Simulation summary

Crystal  Space group  Case  Method  Remark  Result
rhombohedral silver cadmium gallium telluride (Ag3Cd3Ga11Te20)  R3  -  r²SCAN+rVV10  -  volume 30.1 Å³ per atom
InGaZnO4  P2/m  Sn on Ga's site next to W on In's site, an ordered alloy  HSE06 hybrid DFT  Sn_Ga–W_In(+2) can rearrange into a lower defect; shallow levels aren't counted  lowest stable charge 2 e